compound  space group  system  functional  result  experiment
K2Hf3Se3S3  #8  -  r2SCAN+rVV10  net spin moment 0.00 μ_B/atom  -
ZnB2O4  #148  -  r2SCAN  atomic volume 8.4 A^3/atom  -
rocksalt KBr  #225  pressure: 1.5 GPa  PET-OMAD-S (machine-learned potential)  VRH shear modulus G 9.01 GPa; Young's modulus E in the Hill approximation 23.81 GPa; C11 53.43 GPa; C12 6.54 GPa; C44 4.14 GPa; ν_VRH 0.321  KBr (Fm-3m) at ambient pressure: Young's modulus = 27 GPa, C11 = 35 GPa (single crystal, 298 K, adiabatic), C12 = 5.6 GPa (single crystal, 298 K, adiabatic); KBr (NaCl structure, Fm-3m) at ambient pressure: C44 = 5.07 GPa (single crystal, 298 K, adiabatic, ultrasonic); KBr (rocksalt, Fm-3m) at ambient pressure: shear modulus = 7.2 GPa, Poisson's ratio = 0.3
SrGd2Al2O7 (strontium gadolinium aluminum oxide)  #139  -  PBE  E_f -3.18 eV per atom  -
intermetallic EuAgIn  #44  -  r2SCAN  atomic volume 26.1 A^3/atom  -
GaAl3N4  P-4m2  +3% uniaxial strain along [001]  PBEsol  atomic volume 10.8 A^3/atom  -
IrS2 (iridium sulfide)  #136  -  MS2  calculated E_g 0.00 eV  IrS2 (Pnma): optical gap = 0.9 eV (300 K, direct)
Sr3CdZn5O9  Cc  -  r2SCAN  maximum electromechanical coupling coefficient k_t² 12.0 %; d_33,max 23.5 pC/N; maximum longitudinal piezoelectric stress coefficient 1.43 C/m²; maximum effective transverse piezoelectric coefficient e31,f 1.62 C/m²; largest g_33 over all crystal orientations 152.8 mV m/N; maximum energy harvesting figure of merit e31,f²/ε 22.0 GPa  -
La2Pt2O5  P42/m  -  r2SCAN  atomic volume 14.2 A^3/atom  -
Eu2FeF6 (europium iron fluoride)  #64  -  PBE+U  net spin moment 1.11 μ_B/atom  -
La2Ir3PtSi4 (lanthanum iridium platinum silicide)  #115  -  PBE  net spin moment 0.00 μ_B/atom  -
B2 IrAl  Pm-3m  -  PBEsol  electron-phonon resistivity ρ_e-ph at 300 K in the lowest-resistivity direction (SOC included) 4.66 μΩ-cm; resistivity anisotropy ρ_max/ρ_min with SOC 1; ρ(300 K) with SOC for 8 nm × 8 nm wire 40.0 μΩ-cm  -